{"compound": "Be2Al2Si2P3N3", "space_group": "P1", "method": "r2SCAN", "cell volume [Å³]": 152.0, "number of formula units Z": 1}
{"compound": "Gd3InN", "space_group": "Pm-3m", "method": "PBE", "conventional cell volume (5 atoms) [Å³]": 116.6, "volume per atom [Å³]": 23.32}
{"compound": "SrSbN", "space_group": "P21/m", "method": "PBEsol", "unit cell volume (6 atoms) [Å³]": 139.9}
{"compound": "MgVCo4Ga2", "space_group": "P4/mmm", "method": "r2SCAN", "unit-cell volume [Å³]": 94.87, "number of atoms in the cell": 8}
{"compound": "YCo2Ge2", "space_group": "I4/mmm", "method": "r²SCAN+rVV10", "volume of the unit cell [Å³]": 153.7, "number of formula units Z": 2}
{"compound": "Sc6Zr2WC8", "space_group": "P-31m", "method": "r2SCAN", "unit cell volume [Å³]": 226.1, "number of formula units Z": 1}
{"compound": "CaTa2O6", "space_group": "Pnma", "method": "HSEsol", "unit cell volume [Å³]": 437.0, "number of formula units Z": 4, "volume per atom [Å³]": 12.14}
{"compound": "YAuAgGa", "space_group": "Imm2", "method": "HSE06", "cell volume V (8 atoms) [Å³]": 157.5, "volume per atom [Å³]": 19.69}
{"compound": "Cs2CuAlCl5F", "space_group": "P-1", "method": "HSE06", "cell volume V (20 atoms) [Å³]": 745.0}
{"compound": "AlCoNi2C", "space_group": "P4/mmm", "method": "PBEsol", "volume of the unit cell (Z = 1) [Å³]": 51.27, "volume per atom [Å³]": 10.25}
{"compound": "CuTiO2", "space_group": "C2/m", "method": "r²SCAN+U", "volume of the unit cell [Å³]": 1123, "number of atoms in the cell": 96}
{"compound": "BaSn", "space_group": "Cmcm", "method": "PBE", "cell volume [Å³]": 322.5, "number of atoms in the cell": 8}